Calculated properties

- Y4ScAlN6 (C2/m, No. 12): r2SCAN+D3(BJ)+SOC (remark: doubtful: it includes the strain energy of another functional's geometry) formation energy -1.81 eV per atom
- V2IrC (R3m, No. 160): r²SCAN V 3d partial density of states at the Fermi level per eV per V atom 0.56, Ir 5d partial density of states at the Fermi level per eV per Ir atom 0.40, C 2p partial density of states at the Fermi level per eV per C atom 0.050
- CuZn2GaTe4 (I-42m), at 300 K: r2SCAN+rVV10 ω at 50% κ_ph accumulation 34 1/cm, ω at 90% κ_ph accumulation 74 1/cm
- P63/mmc Zr(10-11) on F-43m SiC(110): r2SCAN+rVV10 with HSE06 band edges (remark: this method failed a lab check: a barrier's change between two metals on one substrate) electron Schottky barrier 0.77 eV, hole Schottky barrier 1.46 eV
- cobaltite (cobalt sulfarsenide), (010) face, NM calculation: r²SCAN surface formation energy 0.96 J/m²
- Ca4Ta2O9 (P63/m, No. 176): r²SCAN volume per atom 13.9 A^3/atom
- Pd2Pt2Al (C2/m, No. 12): HSE mean density of states in a window of roughly ±0.2 eV centred on E_F 0.510 states/eV per atom, Voigt–Reuss–Hill shear modulus 39.81 GPa, modulus of elasticity (Hill average) 112.3 GPa, ν_H 0.411, polycrystalline longitudinal elastic wave velocity v_l 4.304 km/s, transverse acoustic velocity v_T in polycrystalline form 1.673 km/s
- CaRhTeO6 (P312, No. 149): r²SCAN energy above the convex hull 15 meV atom⁻¹, cohesive energy E_c 4.59 eV per atom, density 5.22 g/cm³, formation enthalpy with spin-orbit coupling -1.606 eV per atom
- In7S10 (R32, No. 155): r2SCAN+rVV10 energy above the convex hull 64 meV atom⁻¹, cohesive energy E_c 3.60 eV per atom, density 4.18 g/cm³
- Fd-3m MgAl2O4(111) on R-3 MgTiO3(01-12): r2SCAN+rVV10 separation work 2.72 J/m², shortest distance across the interface 1.85 Å, interface dipole -2.27 eV
- ordered In0.8Ga0.2As (I-4, No. 82): r2SCAN0 calculated energy band gap 1.36 eV [experiment: In0.8Ga0.2As (alloy, F-43m): band gap 0.51 eV (film, 300 K, direct; epitaxial single crystal on (100) GaAs, n = 1e17-1e18 cm-3, electroreflectance)]
- Ti10Ga3As3 (P-62m, No. 189): r²SCAN R at λ = 450 nm 44 %, R at λ = 550 nm 56 %, R at λ = 633 nm 54 %, R at λ = 650 nm 54 %
- ZnGe(SO4)3 (R3c): r²SCAN electron occupation of the 3d subshell per zinc atom 10, barycentre of the filled part of the Zn 3d band referenced to the valence band edge E_v -3.55 eV, electron occupation of the 4s subshell per germanium atom 0.6, barycentre of the filled part of the Ge 4s band referenced to the valence band edge E_v -10.70 eV, electron occupation of the 4p subshell per germanium atom 1.1, barycentre of the filled part of the Ge 4p band referenced to the valence band edge E_v -7.82 eV
- Ca2Co2GeC (Immm, No. 71): r²SCAN magnetization M 0.00 Bohr magnetons per atom
- carbon disulfide (Cmce, No. 64), under 1 GPa: HSE06+D3 longest C bond length in the first coordination shell 1.541 Å, ΔV/V_0 -15.30 %
- NbPdBi (I4/mmm, No. 139): r²SCAN interband part of Im ε(ω) at a photon energy of 0.5 eV 74, interband part of Im ε(ω) at a photon energy of 0.75 eV 35, interband part of Im ε(ω) at a photon energy of 1 eV 29, interband part of Im ε(ω) at a photon energy of 1.25 eV 23, interband part of Im ε(ω) at a photon energy of 1.5 eV 17, interband part of Im ε(ω) at a photon energy of 2 eV 15
- CdCu2O3 (Pmmn, No. 59): SCAN mean density of states in a window of roughly ±0.4 eV centred on E_F 0.282 states/eV per atom
- vacancy-ordered double perovskite cesium hexabromostannate: GGA-PBEsol calculated E_g (direct) 1.27 eV
- Ti6TaRh5 (Immm, No. 71): r²SCAN density of electronic states at ε_F 0.67 per eV per atom
- Hf2NbFe (P4/mmm, No. 123): r²SCAN worst-axis ρ_0λ 17.1 ×10⁻¹⁶ Ω m², current spin polarization -7 %
- C36H36Fe2O2S2Sn (P1, No. 1): r2SCAN+rVV10 shifted to the HSE06 gap long-wavelength refractive index 1.80, ion-clamped dielectric constant 3.24, real refractive index (589 nm) 1.83, Δn (long-wavelength limit) 0.129, birefringence at a wavelength of 589 nm 0.146, Abbe number V_d 32
- Sr4MgAu (P21/m): r²SCAN site-projected magnetic moment of Mg 0.06 Bohr magnetons
- Sm-type thulium: r²SCAN (remark: metallic, and in good metals electrons carry most of the heat) B/G 1.43, compressional wave velocity 3.08 km/s, transverse elastic wave velocity v_t 1.85 km/s, mean sound speed 2.05 km/s, Debye temperature θ_D 196 K, minimum phonon thermal conductivity 0.39 W m⁻¹ K⁻¹ [experiment: Tm (P63/mmc): longitudinal speed of sound 3.009 km/s (293 K), transverse speed of sound 1.809 km/s (293 K), Debye temperature 200 K]
- F-43m AlP(100)/F-43m ZnS(100), fit 2: r2SCAN+rVV10 with dielectric-dependent hybrid r2SCAN band edges (remark: this method missed its lab check) conduction band offset ΔE_c (positive if lower in ZnS) -0.96 eV
- tetragonal garnet calcium metagermanate, missing O atom, 16f (0.07, 0.33, 0.03), growth conditions giving the lowest defect formation energy: r2SCAN with HSE06 band edges (remark: further charges may be stable) formation energy at the VBM for charge state +2 -3.98 eV, formation energy at the VBM for charge state +1 -1.10 eV, formation energy at the VBM for charge state 0 1.52 eV
- AgCu5 (P4/mmm, No. 123), under 10 GPa: r²SCAN lowest ω_opt(Γ) (< 0 if imaginary) 91.09 1/cm
- YWN3 (P21/m, No. 11): r²SCAN bulk elastic modulus 103 GPa
- Y2PtAl6Si4 (R-3m, No. 166): r²SCAN (remark: metallic, and in good metals electrons carry most of the heat) B/G 1.68, compressional wave velocity 6.24 km/s, transverse elastic wave velocity v_t 3.59 km/s, mean sound speed 3.99 km/s, Debye temperature θ_D 442 K, minimum phonon thermal conductivity 1.0 W m⁻¹ K⁻¹
- TaNb2Sb3 (Imm2), at 6 GPa: GGA-PBEsol lowest ω_opt(Γ) (< 0 if imaginary) 44.26 1/cm
- Ta2NbPO10 (Cm): GGA-PBEsol volume per atom 11.5 A^3/atom
- ordered Hf0.5Zr0.5O2 (Pc, No. 7), pair made of a Ti dopant on a Hf site and a La dopant on a Hf site, ordered alloy: PBE0 E_b for La_Hf^{×} + Ti_Hf^{×} → (La_Hf–Ti_Hf)^{×} (energy released on pairing) 0.34 eV, E_b for La_Hf′ + Ti_Hf^{×} → (La_Hf–Ti_Hf)′ (energy released on pairing) 0.26 eV, E_b for La_Hf′ + Ti_Hf′ → (La_Hf–Ti_Hf)′′ (energy released on pairing) -0.05 eV, E_b for La_Hf′ + Ti_Hf′′ → (La_Hf–Ti_Hf)′′′ (energy released on pairing) -0.18 eV
- LiBaAs (P-6m2, No. 187), Ge dopant on an As site: r2SCAN+rVV10 with HSE06 band edges emission linewidth at 300 K for hole capture by the -1 charge state 0.26 eV